Calculations on CuNi₂InS₄ [I4̄2m] (double counting: fixed, kelvin: 600) with PBEsol+DMFT at 600 K with a fixed double counting yield a relative DMFT spectral weight of the magnetic ions at the poorer gap edge (taken as 0 for no gap or a gap set by a wide band) of 0.0 %.
Calculations on Lu₆Co₂₃ [Fm3̄m] (double counting: fixed, kelvin: 600) with PBEsol+DMFT at 600 K with a fixed double counting yield a relative DMFT spectral weight of the magnetic ions at the poorer gap edge (taken as 0 for no gap or a gap set by a wide band) of 0.0 % and a site-averaged persistent magnetic moment μ_Co in DMFT of 0.7 Bohr magnetons.